Crystal; Symmetry; Method; Remark; Result
RhRu; P2/m, #10; SevenNet-0 (machine-learned potential); -; volume of the unit cell (Z = 4) 113.0 Å³
antimony sulfobromide; Pnma, #62; r2SCAN+rVV10; -; "conventional cell volume 322.3 Å³; number of formula units Z 4"
La2Pd2Pb; P4/mbm; GGA-PBE; -; "cell volume V 256.9 Å³; number of formula units Z 2"
Zr2LaNaO6; P4/mmm, #123; MACE-MPA-0+D3(BJ) (machine-learned potential); -; unit cell volume (Z = 1) 141.5 Å³
Sn2ScKO6; Amm2, #38; GGA-PBEsol; -; "unit-cell volume 266.8 Å³; number of atoms in the cell 20"
CmPt2; Fd-3m, #227; optPBE-vdW; -; volume of the conventional unit cell (24 atoms) 468.7 Å³
rock-salt TiC; Fm-3m; HSE; -; "volume of the conventional unit cell 79.79 Å³; number of formula units Z 4"
RhVTa2; Fm-3m, #225; r²SCAN; -; cell volume (Z = 4) 249.3 Å³
La4HfAs5; I4; SevenNet-l3i5 (machine-learned potential); -; volume of the unit cell (Z = 2) 548.7 Å³
VLiC2O6; R-3, #148; PET-OMat-S (machine-learned potential); -; unit cell volume (hexagonal axes, 30 atoms) 291.0 Å³
thallium bismuth selenide; R-3m, #166; WC; -; cell volume (hexagonal axes, 12 atoms) 344.0 Å³
Cr2Ba3S6; R-3c, #167; r²SCAN; -; "cell volume V (hexagonal axes) 1573 Å³; number of atoms in the cell 66; volume per atom 23.84 Å³"
C8H4Cl2N2; C2/c, #15; PET-MAD-S 1.6+D3(BJ) (machine-learned potential); -; "volume of the unit cell 769.4 Å³; number of atoms in the cell 64"
CuMn; P6_3/mmc, #194; GGA-PBE; -; conventional cell volume (Z = 2) 49.68 Å³
Sn2Mg2As3; R3m, #160; GGA-PBE; -; cell volume V (hexagonal axes, 21 atoms) 503.8 Å³
orthorhombic germanium disulfide; Fdd2, #43; MACE-MPA-0 (a learned potential that was trained on PBE), at its own relaxed structure and not DFT's; -; conventional cell volume (Z = 24) 2056 Å³
Cu2SrBaO8; P1, #1; GGA-PBEsol; doubtful: it relaxed to a cell whose proportions differ from the given one's by over 8%; "conventional cell volume (12 atoms) 163.5 Å³; volume per atom 13.63 Å³"
MgCdGe2P4; I-4; r2SCAN+rVV10; -; volume of the unit cell (16 atoms) 352.5 Å³
ordered Hg0.5Zn0.5Te; P6_3mc, #186; Stillinger-Weber (force field); -; "unit cell volume 247.1 Å³; number of atoms in the cell 8; volume per atom 30.88 Å³"
AlInBP3; P3m1, #156; r²SCAN; -; "unit cell volume 115.2 Å³; number of atoms in the cell 6; volume per atom 19.20 Å³"
Ag2La2Mg2SiGe3; C2, #5; SevenNet-0 (machine-learned potential); -; "volume of the unit cell 427.8 Å³; number of formula units Z 2"
PbSi3; P-4m2, #115; LDA; -; unit cell volume (Z = 1) 94.38 Å³
MoZrN2; P-6m2, #187; PET-MAD-S 1.6 (machine-learned potential); -; unit-cell volume (Z = 1) 51.17 Å³
Rh2Ru4Ta3B6; P1, #1; r²SCAN; -; "conventional cell volume 168.9 Å³; number of atoms in the cell 15"
Nb8CrPr7O32; C2, #5; r²SCAN; -; "conventional cell volume 1278 Å³; number of atoms in the cell 96"
SnNiAu3Pt3; Amm2, #38; r²SCAN; -; "volume of the unit cell 260.2 Å³; number of formula units Z 2"
Os2SrO6; P-31m, #162; LDA+U; -; "cell volume 120.9 Å³; number of formula units Z 1; volume per atom 13.44 Å³"
Nb4AsP3; C2, #5; PET-OMAD-S (machine-learned potential); -; "conventional cell volume 255.8 Å³; number of formula units Z 2; volume per atom 15.99 Å³"
ditungsten nitride; Pmmn, #59; GGA-PBEsol; -; volume of the unit cell (Z = 2) 71.53 Å³
hcp Fe; P63/mmc; EAM (force field); -; "cell volume V (2 atoms) 23.43 Å³; volume per atom 11.71 Å³"
Ga2PdLaSi; Imm2, #44; HSE; -; "unit cell volume 189.6 Å³; number of atoms in the cell 10"
Zr3MgC; Pm-3m, #221; GGA-PBEsol; -; unit cell volume (5 atoms) 94.15 Å³